formula  symmetry  functional  formation energy with respect to competing phases [meV atom⁻¹]
Mn6NiMg7O14  R-3  r2SCAN+U  24